According to HSE06, a pair made of the Hf vacancy and Hf-site Ti (VHf–TiHf) in ferroelectric orthorhombic HfO2 (remark: the host may rearrange around Ti_Hf–v_Hf(0); Ti_Hf–v_Hf can rearrange into a lower defect; v_Hf(0) can rearrange into a lower defect; the host may rearrange around v_Hf(0); v_Hf can rearrange into a lower defect) has a pairing energy ((Ti_Hf–V_Hf)^{0} from Ti_Hf^{0} + V_Hf^{0}, energy cost of separating the pair) of 0.51 eV.
At the r2SCAN level, a pair made of the In vacancy and In-site Zn (VIn–ZnIn) in bixbyite In2O3 (remark: Zn_In–v_In(-4) may not be converged) shows a pairing energy ((Zn_In–V_In)^{4-} from Zn_In^{-} + V_In^{3-}, energy cost of separating the pair) of -0.96 eV.
At the HSE06 level, a pair made of a H interstitial defect and Al-site Hf (H_i–Hf_Al) in AlN shows a pairing energy (Fermi energy at the valence band edge, energy cost of separating the pair) of -0.39 eV, a pairing energy (Fermi energy at mid-gap, energy cost of separating the pair) of 0.44 eV, a pairing energy (Fermi energy at the conduction band edge, energy cost of separating the pair) of 0.65 eV and a pairing energy (neutral defects, energy cost of separating the pair) of 3.86 eV.
According to HSE06, Hf on Ga's site next to Ti on Ga's site in beta-Ga2O3 (C2/m) has a pairing energy (Fermi level at the host's own trapped hole's level, energy cost of separating the pair) of -0.30 eV, a pairing energy (Fermi energy at mid-gap, energy cost of separating the pair) of -0.30 eV, a pairing energy (Fermi energy at the conduction band edge, energy cost of separating the pair) of 0.08 eV and a pairing energy (neutral defects, energy cost of separating the pair) of 0.08 eV.